| compound | symmetry | method | unit-cell volume [Å³] | number of formula units Z |
|---|---|---|---|---|
| ZrHfSrBaO6 | F-43m | MACE-MPA-0 (machine-learned potential) | 592.6 | 4 |